Computed values

- SrCoRuO5 (C2/c), neutral point defect v_O, O-rich growth conditions: r2SCAN meta-GGA formation enthalpy 2.72 eV
- Nb6MoCo (I4/mmm): r2SCAN + SOC magnetic polarization J (spin only) 0.06 T
- LaPd2SnAs (P4/nmm): r2SCAN meta-GGA mean atomic volume 21.4 A^3/atom
- LaRhPdSnSb (P4/nmm): r2SCAN meta-GGA shear modulus of elasticity 38.5 GPa, modulus of elasticity 103 GPa, ν 0.34, ρ_calc 8.83 g/cc, bulk modulus (K) 108 GPa, universal anisotropic index 0.49
- ordered Mg0.8Cd0.2Se (P3m1): r2SCAN+rVV10 shifted to the HSE06 gap computed absorption threshold measured from the band-gap energy 0.02 eV, optical absorption edge at 10 μm⁻¹ (direct transitions only) 4.32 eV, direct absorption coefficient at 589 nm 0.00 per μm, η_max of an ideal 0.5 μm thick solar cell (direct transitions only) 9.0 %
- Li2NpTe3 (C2/m): r2SCAN+rVV10 electron effective mass for density of states calculations 8.0 m₀, conduction-band effective DOS at 300 K 5.7e+20 cm⁻³, separation between the lowest conduction band and the next one of the same spin 0.01 eV, effective mass of holes 1.4 m₀, m*_DOS,h 2.5 m₀, valence band effective density of states Nv at 300 K 9.8e+19 cm⁻³
- TiSi2(021) [Cmcm] on a tetragonal Dy2O2Te(103) substrate: r2SCAN+rVV10 (remark: this method failed a lab check: work of separation) W_sep 0.97 J/m^2
- Ba4Sb6O19 (I23), point defect H_i: r2SCAN with HSE06 band edges donor ionization energy (0/+1) 0.05 eV
- CH3O4PZn (R-3): r2SCAN+rVV10 ΔE(VB1–VB2) 0.00 eV
- Rb3ScF6 (Fm-3m): r2SCAN + SOC valence-band spin splitting 0.00 meV, linear-in-k valence-band spin-splitting parameter 0.00 eV Å, CB spin splitting 0.00 meV, spin-splitting strength α in the conduction band 0.00 eV Å
- Sc2GaN3 (P21/m): HSE06 hybrid DFT computed Eg (direct) 1.934 eV
- Ta3V8Au (P3m1): r2SCAN meta-GGA nearest-neighbour V–V distance 2.45 Å, minimum tantalum–vanadium bond distance d_min 2.90 Å, minimum vanadium–gold bond distance d_min 2.91 Å
- alpha-RbN3, electron carriers: r2SCAN + SOC absolute Seebeck coefficient S(T = 300 K) at doping level N = 1e+18 cm⁻³ -529 μV/K, absolute Seebeck coefficient S(T = 300 K) at doping level N = 1e+19 cm⁻³ -333 μV/K, absolute Seebeck coefficient S(T = 300 K) at doping level N = 1e+20 cm⁻³ -154 μV/K, absolute Seebeck coefficient S(T = 300 K) at doping level N = 1e+21 cm⁻³ -62 μV/K
- Sc4Ti3O12 (P1), at a temperature of 300 K: r2SCAN meta-GGA frequency below which phonons contribute 50% of κL in 100 nm grains 80 1/cm, frequency below which phonons contribute 90% of κL in 100 nm grains 340 1/cm
- LaRh3Sb (Imma): r2SCAN meta-GGA g(EF) 0.46 per eV per atom
- NASICON-type RbZr2(PO4)3: r2SCAN meta-GGA maximum polar LO phonon wavenumber 1217 1/cm
- CuHg2GaS4 (I-4), at a temperature of 300 K: r2SCAN meta-GGA phonon thermal conductivity (κph) 0.93 W/mK, κL (isotopically pure) 0.94 W/mK, lattice contribution to the thermal conductivity with 100 nm grains 0.66 W/mK, phononic thermal diffusivity 0.54 mm²/s, CV 1.74 MJ/(m³ K), heat-capacity-weighted mean anharmonic linewidth relative to frequency (%) 3.7
- In4S3 (Pnnm): HSE06 + SOC intrinsic σ/τ along the a axis at 600 K 0.00017 ×10¹⁸ per Ω m s, intrinsic σ/τ along the a axis at 900 K 0.0090 ×10¹⁸ per Ω m s, conductivity-to-relaxation-time ratio (undoped, b direction, 600 K) 0.00022 ×10¹⁸ per Ω m s, conductivity-to-relaxation-time ratio (undoped, b direction, 900 K) 0.012 ×10¹⁸ per Ω m s, conductivity-to-relaxation-time ratio (undoped, c direction, 600 K) 0.00012 ×10¹⁸ per Ω m s, conductivity-to-relaxation-time ratio (undoped, c direction, 900 K) 0.0072 ×10¹⁸ per Ω m s
- CuCmOTe (P4/nmm): r2SCAN shifted to the HSE06 gap ordinary index no at 589 nm (E ⊥ c) 3.16, refractive index at 589 nm for light polarized along c 3.08
- Sr2Pd3AlSi4 (P-4m2): r2SCAN meta-GGA absorption cross section per unit volume of a small sphere in water from 400 to 700 nm 26 μm²/μm³, absorption cross section per unit volume of a small sphere in water from 700 to 1350 nm 5.8 μm²/μm³
- ordered YTa0.75Nb0.25O4 (C2): MACE-MPA-0 (machine-learned potential) compression modulus 132 GPa
- single-layer MoSSe (S side down)/PtTe interface: r2SCAN+rVV10 energy per unit area to separate the interface into unrelaxed slabs 0.343 J/m^2, vertical separation dz at the interface 3.334 Å, WF of the contact 4.775 eV, sheet-induced vacuum level shift -0.504 eV
- C12H8AgF3N2O4S (P-1): r2SCAN+rVV10 number of electrons in occupied 2p states per F atom 5.1, normalized first moment of the occupied F 2p projected density of states about the VBM -6.74 eV
- ordered RbLiCdSe1.5S0.5 (C2): mBEEF (remark: doubtful: it includes the strain energy of another functional's geometry) ΔHf -1.18 eV atom⁻¹